compound, space group, method, result
InSr2TeO6, P21/c, r²SCAN, energy above the convex hull 102 meV atom⁻¹; cohesion energy 4.70 eV atom⁻¹; total density of states (TDOS) at EF 0.14 per eV per atom; bare Sommerfeld coefficient 3.4 mJ/(mol K²); density 6.12 g/cm3; ΔEf with SOC -2.158 eV atom⁻¹
Ru5MnHf4, P4/mmm, r²SCAN, energy above the convex hull 20 meV atom⁻¹; cohesion energy 6.71 eV atom⁻¹; total density of states (TDOS) at EF 0.38 per eV per atom; bare Sommerfeld coefficient 9.0 mJ/(mol K²); density 12.99 g/cm3; ΔEf with SOC -0.704 eV atom⁻¹
Ce2Sr2Ge2O, I4/mmm, r²SCAN, energy above the convex hull 0.0 meV atom⁻¹; cohesion energy 4.62 eV atom⁻¹; total density of states (TDOS) at EF 0.55 per eV per atom; bare Sommerfeld coefficient 9.10 mJ/(mol K²); density 5.31 g/cm3
Zn2Pd9Y, P4/mmm, r²SCAN, energy above the convex hull 47 meV atom⁻¹; cohesion energy 4.15 eV atom⁻¹; total density of states (TDOS) at EF 0.94 per eV per atom; bare Sommerfeld coefficient 26.5 mJ/(mol K²); density 10.55 g/cm3
AlZnNi6, P-6m2, r²SCAN, energy above the convex hull 25 meV atom⁻¹; cohesion energy 4.37 eV atom⁻¹; total density of states (TDOS) at EF 0.63 per eV per atom; bare Sommerfeld coefficient 11.76 mJ/(mol K²); density 8.37 g/cm3
CoY3, Pnma, r²SCAN, energy above the convex hull 28 meV atom⁻¹; cohesion energy 4.30 eV atom⁻¹; total density of states (TDOS) at EF 0.98 per eV per atom; bare Sommerfeld coefficient 9.24 mJ/(mol K²); density 5.12 g/cm3
InLa12Ge5, Immm, r²SCAN, energy above the convex hull 74 meV atom⁻¹; cohesion energy 4.48 eV atom⁻¹; total density of states (TDOS) at EF 0.83 per eV per atom; bare Sommerfeld coefficient 35.3 mJ/(mol K²); density 6.29 g/cm3
V2B, Fddd, r²SCAN, energy above the convex hull 61 meV atom⁻¹; cohesion energy 5.78 eV atom⁻¹; total density of states (TDOS) at EF 0.53 per eV per atom; bare Sommerfeld coefficient 3.78 mJ/(mol K²); density 5.98 g/cm3
CuNiSb4, P21/c, r²SCAN, energy above the convex hull 70 meV atom⁻¹; cohesion energy 3.15 eV atom⁻¹; total density of states (TDOS) at EF 0.47 per eV per atom; bare Sommerfeld coefficient 6.72 mJ/(mol K²); density 7.88 g/cm3; ΔEf with SOC -0.024 eV atom⁻¹
GaCu6Pd12, R-3, r²SCAN, energy above the convex hull 33 meV atom⁻¹; cohesion energy 4.13 eV atom⁻¹; total density of states (TDOS) at EF 0.65 per eV per atom; bare Sommerfeld coefficient 29.1 mJ/(mol K²); density 10.89 g/cm3
Ag2Ni7Ca3, R-3m, r²SCAN, energy above the convex hull 73 meV atom⁻¹; cohesion energy 3.79 eV atom⁻¹; total density of states (TDOS) at EF 0.65 per eV per atom; bare Sommerfeld coefficient 18.2 mJ/(mol K²); density 6.68 g/cm3
In3Rh2Ba3, Cmcm, r²SCAN, energy above the convex hull 25 meV atom⁻¹; cohesion energy 3.52 eV atom⁻¹; total density of states (TDOS) at EF 0.69 per eV per atom; bare Sommerfeld coefficient 13.04 mJ/(mol K²); density 6.58 g/cm3
LaY5Al6, Immm, r²SCAN, energy above the convex hull 54 meV atom⁻¹; cohesion energy 4.26 eV atom⁻¹; total density of states (TDOS) at EF 0.37 per eV per atom; bare Sommerfeld coefficient 10.3 mJ/(mol K²); density 4.29 g/cm3
AlHf4Sc, C2/m, r²SCAN, energy above the convex hull 98 meV atom⁻¹; cohesion energy 5.59 eV atom⁻¹; total density of states (TDOS) at EF 0.72 per eV per atom; bare Sommerfeld coefficient 10.26 mJ/(mol K²); density 10.24 g/cm3; ΔEf with SOC -0.086 eV atom⁻¹
In2Mg4Ba, P42/mnm, r²SCAN, energy above the convex hull 37 meV atom⁻¹; cohesion energy 2.22 eV atom⁻¹; total density of states (TDOS) at EF 0.61 per eV per atom; bare Sommerfeld coefficient 10.01 mJ/(mol K²); density 3.99 g/cm3
AlFeO4, I41md, r²SCAN+U, energy above the convex hull 198 meV atom⁻¹; total density of states (TDOS) at EF 0.15 per eV per atom; bare Sommerfeld coefficient 2.04 mJ/(mol K²); density 4.50 g/cm3
ZnCuNi, I4mm, r²SCAN, energy above the convex hull 64 meV atom⁻¹; cohesion energy 3.44 eV atom⁻¹; total density of states (TDOS) at EF 0.35 per eV per atom; bare Sommerfeld coefficient 2.46 mJ/(mol K²); density 8.95 g/cm3
Y6C2TeS3, C2/m, r²SCAN, energy above the convex hull 79 meV atom⁻¹; cohesion energy 5.87 eV atom⁻¹; total density of states (TDOS) at EF 0.30 per eV per atom; bare Sommerfeld coefficient 8.4 mJ/(mol K²); density 5.09 g/cm3; ΔEf with SOC -1.608 eV atom⁻¹
CaY2ScS4, P2/m, r²SCAN, energy above the convex hull 41 meV atom⁻¹; cohesion energy 5.51 eV atom⁻¹; total density of states (TDOS) at EF 0.41 per eV per atom; bare Sommerfeld coefficient 7.76 mJ/(mol K²); density 3.95 g/cm3
ZnAu2Ba8, P1, r²SCAN, energy above the convex hull 60 meV atom⁻¹; cohesion energy 2.54 eV atom⁻¹; total density of states (TDOS) at EF 0.92 per eV per atom; bare Sommerfeld coefficient 23.9 mJ/(mol K²); density 4.86 g/cm3; ΔEf with SOC -0.299 eV atom⁻¹
CrMnNi14, P4/mmm, r²SCAN, energy above the convex hull 29 meV atom⁻¹; cohesion energy 4.51 eV atom⁻¹; total density of states (TDOS) at EF 1.28 per eV per atom; bare Sommerfeld coefficient 48.3 mJ/(mol K²); density 8.87 g/cm3
Zn5Dy4Ge6, Cmc21, r²SCAN, energy above the convex hull 0.0 meV atom⁻¹; total density of states (TDOS) at EF 0.08 per eV per atom; bare Sommerfeld coefficient 2.7 mJ/(mol K²); density 7.94 g/cm3
Zn2Co3Mn, Cmmm, r²SCAN, energy above the convex hull 139 meV atom⁻¹; cohesion energy 3.36 eV atom⁻¹; total density of states (TDOS) at EF 0.67 per eV per atom; bare Sommerfeld coefficient 9.54 mJ/(mol K²); density 8.46 g/cm3
La4ZnIn2, R-3m, r²SCAN, energy above the convex hull 97 meV atom⁻¹; cohesion energy 3.55 eV atom⁻¹; total density of states (TDOS) at EF 0.73 per eV per atom; bare Sommerfeld coefficient 12.11 mJ/(mol K²); density 6.09 g/cm3